{"compound": "Os(10-10)/1L WSi2N4 contact", "method": "r2SCAN+rVV10", "unrelaxed work of separation [J/m²]": 0.528, "spacing [Å]": 2.996, "work function of the contact [eV]": 5.163, "change of vacuum level on adding the sheet [eV]": -1.172}